Simulation summary

compound	space group	functional	result
brannerite-type zinc metavanadate	C2/m	r2SCAN	one-dimensional rms displacement of Zn atoms at 298 K 0.111 Å; one-dimensional rms displacement of V atoms at 298 K 0.075 Å; one-dimensional rms displacement of O atoms at 298 K 0.098 Å
K<sub>2</sub>Pd<sub>3</sub>Se<sub>4</sub>	Fddd	r2SCAN+rVV10	one-dimensional rms displacement of K atoms at 298 K 0.185 Å
LaPdBi	F-43m	r2SCAN+rVV10	one-dimensional rms displacement of La atoms at 298 K 0.082 Å; one-dimensional rms displacement of Pd atoms at 298 K 0.109 Å; one-dimensional rms displacement of Bi atoms at 298 K 0.083 Å
Mg<sub>2</sub>GeSe<sub>4</sub>	Pnma	r2SCAN	one-dimensional rms displacement of Mg atoms at 298 K 0.119 Å; one-dimensional rms displacement of Ge atoms at 298 K 0.094 Å; one-dimensional rms displacement of Se atoms at 298 K 0.101 Å